Computed values

Crystal & Symmetry & Theory & Remark & Result \\
\hline
CoV2Cl6 & Pnn2 & r2SCAN+U+rVV10 & - & magnetic moment 0.00 μB/formula unit \\
GaHoO$_{3}$ & Ia$\bar{3}$ & DFT (r2SCAN) & 4f moments left out & magnetic moment per formula unit 0.00 μB \\
Au3ScO6 & P-1 & DFT (r2SCAN) & - & magnetic moment 0.00 μB/formula unit \\
V2MnSi2 & P4/mbm & DFT (r2SCAN) & - & magnetic moment 0.00 μB/formula unit \\
Pd$_{7}$Pt$_{3}$Fe$_{2}$ & C2/m & r2SCAN+rVV10 & another spin order may be lower & total magnetic moment per formula unit 9.90 μB \\
KHPOF$_{5}$ & P2$_{1}$ & r2SCAN+rVV10 & - & total magnetization per formula unit 0.00 μB \\
Sc$_{3}$AuO$_{6}$ & Pbca & DFT (r2SCAN) & - & total magnetization per formula unit 0.00 μB \\
Fe5Co & P-3m1 & DFT (r2SCAN) & - & total spin moment per formula unit 15.02 μB \\
Mn$_{4}$SeTe$_{3}$ & P4mm & DFT (LDA) & - & magnetic moment per formula unit 0.00 μB \\
CrCoY$_{2}$O$_{6}$ & R$\bar{3}$ & vdW-DF-cx & another spin order may be lower & net magnetic moment 3.00 μB/formula unit \\
Ti$_{2}$UO$_{6}$ & C2/m & r2SCAN+U & - & magnetic moment 2.00 μB/formula unit \\
TbNaSe$_{2}$ & R$\bar{3}$m & EV93 & other calculations of this phase find no net moment & total magnetic moment 6.0 μB per formula unit \\
MgPtPb & Pnma & DFT (r2SCAN) & - & magnetic moment 0.00 μB per formula unit \\
SrPtSi4O10 & P4/ncc & hybrid DFT (HSE06) & - & magnetic moment 0.00 μB per formula unit \\
Pr2SnSi2S8 & Cc & DFT (r2SCAN) & 4f moments left out & total spin moment 0.00 μB per formula unit \\
TiKSe$_{2}$ & R3m & AM05 & another spin order may be lower & magnetic moment 0.66 μB/formula unit \\